{"compound": "SeTe3Zn4", "space_group": "P-43m", "method": "Stillinger-Weber (force field)", "unit-cell volume [Å³]": 215.2, "number of formula units Z": 1}
{"compound": "Bi3GaIn2", "space_group": "I-4m2", "method": "DFT-r2SCAN", "cell volume V [Å³]": 436.2, "number of atoms in the cell": 12}
{"compound": "Cu2NiPt", "space_group": "C2/m", "method": "DFT-PBE", "unit cell volume (Z = 2) [Å³]": 101.5}
{"compound": "AlCo2Ga", "space_group": "Fm-3m", "method": "TPSS", "unit cell volume [Å³]": 182.9, "number of formula units Z": 4}
{"compound": "Co9Ge4La", "space_group": "I4/mcm", "method": "DFT-r2SCAN", "cell volume [Å³]": 748.2, "number of formula units Z": 4}
{"compound": "B2LiNa5P4", "space_group": "P-1", "method": "r2SCAN+rVV10", "unit cell volume [Å³]": 505.0, "number of formula units Z": 2}
{"compound": "Si4Ta5", "space_group": "P6/mmm", "method": "DFT-r2SCAN", "unit cell volume (18 atoms) [Å³]": 278.5}
{"compound": "MoP", "space_group": "Cmcm", "method": "DFT-PBEsol", "unit cell volume [Å³]": 109.5, "number of formula units Z": 4}
{"compound": "AgCu", "space_group": "Cmmm", "method": "DFT-PBEsol", "unit-cell volume (Z = 8) [Å³]": 224.9}
{"compound": "NiSnYb", "space_group": "Pnma", "method": "DFT-r2SCAN", "cell volume V [Å³]": 240.4, "number of formula units Z": 4}
{"compound": "Pd", "space_group": "Fm-3m", "method": "GFN1-xTB (tight binding)", "cell volume (4 atoms) [Å³]": 63.35}
{"compound": "AlO3Y", "space_group": "Pnma", "method": "LAK", "cell volume V (20 atoms) [Å³]": 207.2}
{"compound": "Ag2Ni3In", "space_group": "R-3m", "method": "DFT-PBEsol", "unit cell volume (hexagonal axes) [Å³]": 257.3, "number of atoms in the cell": 18}
{"compound": "rocksalt PbTe", "method": "optB88-vdW", "cell volume V [Å³]": 281.0, "number of formula units Z": 4}
{"compound": "AsB6N3P2", "space_group": "P31m", "method": "DFT (LDA)", "volume of the unit cell [Å³]": 105.5, "number of atoms in the cell": 12}
{"compound": "F2InO2Tl", "space_group": "F222", "method": "DFT-r2SCAN", "volume of the conventional unit cell [Å³]": 642.7, "number of formula units Z": 8}
{"compound": "Br4Cu2Mn", "space_group": "I-42m", "method": "r2SCAN+U+rVV10", "unit cell volume [Å³]": 353.5, "number of formula units Z": 2}
{"compound": "H2SO4", "space_group": "C2/c", "method": "DFT-r2SCAN", "conventional cell volume [Å³]": 311.4, "number of formula units Z": 4}
{"compound": "Nb7P4", "space_group": "C2/m", "method": "DFT-r2SCAN", "unit cell volume (Z = 4) [Å³]": 694.3, "volume per atom [Å³]": 15.78}
{"compound": "C2Ge2Pb5Sn", "space_group": "R3m", "method": "PET-MAD-S 1.6 (machine-learned potential)", "unit-cell volume (hexagonal axes, Z = 3) [Å³]": 778.4}
{"compound": "O3PbSr", "space_group": "Pm-3m", "method": "LAK", "volume of the conventional unit cell (5 atoms) [Å³]": 78.22, "volume per atom [Å³]": 15.64}
{"compound": "Mg2Zn5Ga3", "space_group": "Ibam", "method": "DFT-r2SCAN", "cell volume (Z = 4) [Å³]": 685.6}
{"compound": "BaBiO3", "space_group": "Pm-3m", "method": "r2SCAN+rVV10", "volume of the conventional unit cell (Z = 1) [Å³]": 82.55, "volume per atom [Å³]": 16.51}
{"compound": "A15 SbTa3", "method": "DFT-PBEsol", "cell volume V (Z = 2) [Å³]": 144.0}
{"compound": "B4Hf3", "space_group": "Immm", "method": "DFT-HSE06", "cell volume V [Å³]": 162.6, "number of formula units Z": 2}
{"compound": "YGa3", "space_group": "Pm-3m", "method": "DFT-r2SCAN", "unit cell volume [Å³]": 76.60, "number of formula units Z": 1}
{"compound": "In2Al4N5Sb", "space_group": "P3m1", "method": "DFT-r2SCAN", "cell volume [Å³]": 178.1, "number of atoms in the cell": 12, "volume per atom [Å³]": 14.84}
{"compound": "MoSi2", "space_group": "Pnma", "method": "DFT (LDA)", "unit cell volume [Å³]": 164.6, "number of formula units Z": 4, "volume per atom [Å³]": 13.72}
{"compound": "FeRuSiZr", "space_group": "F-43m", "method": "SevenNet-0 (machine-learned potential)", "volume of the unit cell (16 atoms) [Å³]": 228.3}
{"compound": "As4Br3P3", "space_group": "Cm", "method": "PET-MAD-S 1.6+D3(BJ) (machine-learned potential)", "volume of the unit cell (Z = 2) [Å³]": 520.1}
{"compound": "B2 AgMg", "space_group": "Pm-3m", "method": "SevenNet-l3i5 (machine-learned potential)", "unit cell volume (Z = 1) [Å³]": 37.12}
{"compound": "LaF3", "space_group": "P63/m", "method": "DFT-PBE", "cell volume (8 atoms) [Å³]": 134.4, "volume per atom [Å³]": 16.81}